derived from r²SCAN and from the RPA on formation and cohesion (on r²SCAN's orbitals) run on PtSbS (P2_13) finished: abs(ΔEf(RPA) − ΔEf(DFT)) = 0.031 eV/atom